Computed values

Si47N43O10 glass (mass density 2.877 g cm⁻³) | r2SCAN+rVV10 (remark: a learned potential made the glass) | pressure -1.8 GPa